Calculated properties

TaNbTe₈ in P422; r²SCAN; cell volume 302.9 Å³; number of formula units Z 1
MgCdZnTe₃ in R3m; r²SCAN; cell volume (hexagonal axes) 585.2 Å³; number of atoms in the cell 18; volume per atom 32.51 Å³
K₃CeAc₂O₆ in C2/m; r2SCAN+U; cell volume 466.3 Å³; number of formula units Z 2
magnesium bromate in Fdd2; r²SCAN; cell volume (Z = 8) 980.6 Å³; volume per atom 13.62 Å³